DFT results

## rhombohedral Rh<sub>3</sub>PdIn<sub>4</sub> (No. 166)
r2SCAN results
Drude plasma frequency: 4.95 eV
RMS Fermi velocity: 4.66 ×10⁵ m/s
ρλ: 11.0 ×10⁻¹⁶ Ω m²
smallest principal plasma frequency: 4.68 eV
ω<sub>p</sub>,max: 5.08 eV
ρ × λ (best axis): 10.4 ×10⁻¹⁶ Ω m²

## Mo3Rh5 (Amm2)
r2SCAN results
volume-normalized absorption cross section of a small nanosphere in water (400–700 nm): 6.6 μm²/μm³
volume-normalized absorption cross section of a small nanosphere in water (700–1350 nm): 2.7 μm²/μm³

## orthorhombic Zn<sub>2</sub>SnO<sub>4</sub> (No. 65), electrons as charge carriers
HSE06 + SOC results
maximum power factor divided by relaxation time at 300 K: 2.0 ×10¹⁰ W/(m K² s)
maximum power factor divided by relaxation time at 600 K: 5.6 ×10¹⁰ W/(m K² s)
maximum power factor divided by relaxation time at 900 K: 10 ×10¹⁰ W/(m K² s)

## tetragonal HfZr<sub>3</sub>Cu<sub>2</sub> (No. 99)
r2SCAN results
unscreened Drude plasma energy: 3.56 eV
lowest bare plasma energy over all polarisations: 3.00 eV
ħω of the lowest plasmon: 15.77 eV
plasmonic figure of merit −ε′/ε″ at 633 nm: 0.01
solar-weighted absorptance of an optically thick sample: 40 %
visible light transmittance of a 10 nm film: 20 %

## melt-quenched amorphous As<sub>0.1</sub>Sb<sub>0.21</sub>Se<sub>0.69</sub>
r2SCAN+rVV10 results
density (d): 4.864 g/cc
average bond distance: 2.545 Å
ΔE<sub>form</sub>: -0.076 eV per atom

## monoclinic Li<sub>3</sub>Nd<sub>2</sub>HoS<sub>6</sub> (No. 12)
r2SCAN results
shortest Li–S bond length: 2.67 Å
shortest Ho–S bond length: 2.73 Å
shortest Nd–S bond length: 2.83 Å

## BaSe2 (C2/c), (10-1) surface, ending in Se over Ba
r2SCAN+rVV10 results
half the trace of the surface stress tensor (tensile positive): 0.8 N/m

## hexagonal CaPt<sub>3</sub>Ga<sub>2</sub> (No. 191), (10-10) facet, terminated by half a layer of CaPt, with Ga beneath
r2SCAN results
surface energy: 1.59 J/m2